Task: estimate the HSE06 hybrid DFT result for LiBa4Pu3O12 (C2/m, monoclinic).
Answer: calculated bandgap 2.58 eV

Task: estimate the r2SCAN meta-GGA result for TlMn2S4 (P2/m, monoclinic).
Answer: calculated bandgap 0.00 eV

Task: estimate the HSE06+D3(BJ) result for InSCl (R3m, rhombohedral).
Answer: calculated bandgap 3.16 eV

Task: estimate the r2SCAN meta-GGA result for the (110) AlY surface (Pm-3m, cubic) (10.1 Å thick).
Answer: calculated bandgap 0.00 eV

Q: What does HSE06 hybrid DFT give for RbLiSO3·2H2O (Cm, monoclinic)?
A: The calculated bandgap is 6.18 eV.

Q: What does r2SCAN meta-GGA give for Ba8RhPtAu2 (P2/m, monoclinic)?
A: The calculated bandgap is 0.00 eV.

Task: estimate the mBJ result for PbSrTi2O6 (P4/mmm) (at 2 GPa).
Answer: calculated bandgap 2.61 eV
In the lab, Pb0.5Sr0.5TiO3 (alloy) shows an optical gap of 3.55 eV (film).

Task: estimate the r2SCAN meta-GGA result for BaSr2Ge (Cmcm).
Answer: calculated bandgap 0.00 eV

Q: What does HSE06 hybrid DFT give for CsGeSbTe3 (P21/m, monoclinic)?
A: The calculated bandgap is 1.00 eV.

Task: estimate the DFT-LDA result for Ge2SSe2Te (P3m1, trigonal) (keeping the Pt2SSe2Te lattice) (remark: doubtful: it relaxed to a cell whose proportions differ from the given one's by over 8%).
Answer: calculated bandgap 0.00 eV

Q: What does HSE06 hybrid DFT give for KPuO2 (R-3m, rhombohedral)?
A: The calculated bandgap is 1.67 eV.

Task: estimate the HSE06 hybrid DFT result for LiVCoAl (F-43m, cubic) (ε_biax = -2.4% in the (001) plane).
Answer: calculated bandgap 0.72 eV

Q: What does GGA-PBEsol give for KTlS (P3m1, trigonal) (keeping the RbTlS lattice)?
A: The calculated bandgap is 1.45 eV.

Q: What does rev-vdW-DF2 give for AgAuS2 (C2/m) (+2.25% biaxial strain in the (010) plane)?
A: The calculated bandgap is 0.00 eV.

Q: What does r2SCAN meta-GGA give for La2Sc3In4 (P21/c, monoclinic)?
A: The calculated bandgap is 0.00 eV.

Task: estimate the HSE06 hybrid DFT result for CoFeCl4 (P-42c, tetragonal).
Answer: calculated bandgap 3.39 eV

Task: estimate the HSE06@PBE result for ordered Cd0.5Hg0.5S (P3m1, trigonal) (ε_biax = +1.2% in the (0001) plane).
Answer: calculated bandgap 1.13 eV

Task: estimate the HSE06 hybrid DFT result for CaLaGa4 (F-43m).
Answer: calculated bandgap 0.00 eV

Task: estimate the HSE06 hybrid DFT result for the (110) surface of MgCdTe2 (Pmc21) (11.9 Å film).
Answer: calculated bandgap 2.61 eV

Task: estimate the r²SCAN+U result for CuCdO2 (P4/mmm, tetragonal).
Answer: calculated bandgap 0.88 eV

Task: estimate the HISS result for Cu12Sb4S13 (I-43m) (on the r2SCAN structure).
Answer: calculated bandgap 0.00 eV

Task: estimate the evGW@r²SCAN result for LiLa2NbO6 (R3, rhombohedral).
Answer: calculated bandgap 6.33 eV

Task: estimate the HSE06 hybrid DFT result for SiO2 (P6222).
Answer: calculated bandgap 7.50 eV
As measured, SiO2 (amorphous) has a band gap of 9.3 eV (photoconductivity).

Q: What does r²SCAN+U give for Ba2MnSi2O7 (P-421m, tetragonal)?
A: The calculated bandgap is 3.45 eV.

Q: What does r²SCAN+rVV10 give for Mg4MnTe5 (I-4, tetragonal)?
A: The calculated bandgap is 2.63 eV.

Q: What does HSE06 hybrid DFT give for V3O7 (C2/c, monoclinic)?
A: The calculated bandgap is 2.20 eV.

Q: What does DD-PBE0 give for Pb2SrS3 (Immm) (on the lattice of Ba2SrS3)?
A: The calculated bandgap is 2.26 eV.

Task: estimate the PBEsol+DMFT result for Nb2Rh2In (I4/mmm).
Answer: calculated bandgap 0.00 eV

Task: estimate the r²SCAN+rVV10 result for InNbF8 (P21/c, monoclinic).
Answer: calculated bandgap 5.33 eV

Q: What does HSE06 hybrid DFT give for orthorhombic perovskite NaCoF3 (remark: not the ground state)?
A: The calculated bandgap is 4.55 eV.

Q: What does HSE06 hybrid DFT give for Fr2Pb2Ge2O7 (P-3m1, trigonal)?
A: The calculated bandgap is 4.42 eV.

Task: estimate the r²SCAN+rVV10 result for C24H40CoN2Si2 (P-1, triclinic).
Answer: calculated bandgap 0.87 eV